First-principles data

At the DFT (r2SCAN) level, Ag1 Bi2 Ce1 Li2 (P-3m1, #164) shows a cohesive energy (E_coh) of 3.09 eV per atom and a calculated density of 7.83 g/cm3.

At the DFT (r2SCAN) level, Li1 Na3 Np2 O6 (P-1, #2) shows a cohesive energy (E_coh) of 5.22 eV per atom, a calculated density of 6.52 g/cm3 and a ΔEf with SOC of -2.673 eV per atom.

At the DFT (r2SCAN) level, La4PdN2 (Cmcm) shows a cohesive energy (E_coh) of 5.25 eV per atom and a calculated density of 7.14 g/cm3.

According to DFT (r2SCAN), As2 La1 O2 Pd2 Pu1 (P4mm, #99) has a cohesive energy (E_coh) of 5.29 eV per atom, a calculated density of 9.00 g/cm3 and a ΔEf with SOC of -1.949 eV per atom.